Simulation summary

zincblende MgTe, at a pressure of 1.5 GPa; r2SCAN meta-GGA; effective mass of electrons: 0.37 m_0
BaV2(P2O7)2 (space group P-1); r²SCAN+U; effective mass of electrons: 20.00 m_0
orthorhombic Au2GeSe3 (space group Cmc21, #36), (100) plane strained biaxially by +1.5%; rev-vdW-DF2; effective mass of electrons: 0.31 m_0
Na3Mn2BiO6 (space group C2), +2.25% biaxial strain in the (001) plane, other dimensions held; r2SCAN meta-GGA; effective mass of electrons: 1.68 m_0
LaCuO3 (space group Pbcm); r2SCAN meta-GGA; effective mass of electrons: 2.80 m_0
monoclinic Au2OS3Y2 (space group Pm, #6); OFR2; effective mass of electrons: 0.49 m_0
tetragonal LaMnO4 (space group I41/amd, #141); r²SCAN+U; effective mass of electrons: 5.90 m_0
triclinic AlC4Cs2InO12 (space group P-1, #2); GGA-PBEsol (remark: doubtful); effective mass of electrons: 1.41 m_0
tetragonal Ba2O6TaY; r2SCAN meta-GGA; effective mass of electrons: 0.71 m_0
rhombohedral Ni2O6SbY (space group R3, #146); r²SCAN+U; effective mass of electrons: 0.44 m_0
orthorhombic O6S2U3 (space group Amm2, #38); r²SCAN+U; effective mass of electrons: 16.00 m_0
Rb2AgBi (space group Cmcm); GGA-PBEsol; effective mass of electrons: 0.17 m_0